yttrium chromate(V) [P2_1/c, no. 14] by r²SCAN+U → unit-cell volume 293.8 Å³, number of formula units Z 4
Al2In2P2AsSb [Pmm2, no. 25] by GGA-PBEsol → unit cell volume 203.2 Å³, number of formula units Z 1
Sc2BiAlO6 [R-3, no. 148] by AM05 → conventional cell volume (hexagonal axes, 30 atoms) 371.9 Å³
9R perovskite barium metasilicate by r²SCAN → unit cell volume (hexagonal axes, Z = 9) 532.8 Å³
LiAt [Fm-3m] by r²SCAN → cell volume 242.1 Å³, number of atoms in the cell 8
La8SiAs3Te4 [R-3m, no. 166] by r²SCAN+rVV10 → cell volume (hexagonal axes, Z = 3) 1521 Å³
Sb4As2Te3 [Cm, no. 8] by r²SCAN+rVV10 → unit cell volume (Z = 4) 1063 Å³, volume per atom 29.53 Å³
Au2CdSiTe4 [I-42m, no. 121] by PBE0 → cell volume (16 atoms) 492.0 Å³
Fe6NO [R-3, no. 148] by GGA-PBEsol → volume of the conventional unit cell (hexagonal axes) 234.4 Å³, number of formula units Z 3
Zr2Br5Cl [Amm2] by HSE06+D3(BJ) → unit cell volume 462.6 Å³, number of formula units Z 2
RbGaF3 [P-1] by GGA-PBEsol → unit cell volume (Z = 2) 190.0 Å³, volume per atom 19.00 Å³
HfZr3N4 [Cmmm, no. 65] by SevenNet-0 (machine-learned potential) → unit-cell volume 194.4 Å³, number of formula units Z 2
C6H3CsN2O6 [P-1, no. 2] by r²SCAN+rVV10 → unit cell volume 412.2 Å³, number of atoms in the cell 36
WMo3 [P2/m, no. 10] by GGA-PBE → unit cell volume 63.83 Å³, number of formula units Z 1, volume per atom 15.96 Å³
rutile-type osmium dioxide by GGA-PBEsol → cell volume V (Z = 2) 63.11 Å³, volume per atom 10.52 Å³
AgTlSe2 [C2/m] by GGA-PBEsol → volume of the unit cell (Z = 2) 180.4 Å³